Simulation summary

At the r2SCAN+rVV10 level, K11Zn8InF28 (C2/m) shows a cell volume of 1369 Å³ and a number of atoms in the cell of 96.